| Compound | Space group | Case | Method | Remark | Result |
|---|---|---|---|---|---|
| calcite-type ScBO₃ | #167 | at the lattice parameters of InBO₃ | DFT-PBEsol | - | computed lowest direct bandgap 3.993 eV |
| AgMo₃ | #221 | - | DFT-PBE | without LO-TO splitting | highest Γ-point phonon frequency 226 cm^-1 |
| BaK₃HTe₂ | #107 | - | DFT-r2SCAN | - | high-frequency dielectric constant ε∞ (r2SCAN) 4.06 |
| In2NbS2 | R3m | wavelength: 633, thickness: 10 | DFT-r2SCAN | - | plasma energy (minimum over polarisation directions) 1.90 eV; energy width ΔE of the transparent range above the lowest plasmon resonance 0.00 eV; 633 nm reflectivity 62 %; plasmonic quality factor −ε1/ε2 at 633 nm 0.72; lightness L* 74; a* (redness/greenness) 11 |